Simulation summary

[PBEsol] Zn₃TeS₂ in I2₁2₁2₁, No. 24, (001)-plane biaxial strain: +1% (remark: doubtful): ε(0) = 18.4
[HSE06] KNCO in R3m, No. 160: theoretical direct band gap = 5.989 eV
[r2SCAN] LiRuIn2 in Fm-3m: softest optical mode frequency at q = 0 (negative if unstable) = 144.6 cm-1, total EPC strength λ = 0.345, mean free path of electrons at 300 K = 9.570 nm
[r2SCAN with spin–orbit coupling] Mg₂CaP₂ in P3̄m1, No. 164, holes: thermopower at 300 K for a doping level of 1e+18 cm⁻³ = 434 uV/K, thermopower at 300 K for a doping level of 1e+19 cm⁻³ = 244 uV/K, thermopower at 300 K for a doping level of 1e+20 cm⁻³ = 107 uV/K, thermopower at 300 K for a doping level of 1e+21 cm⁻³ = 50 uV/K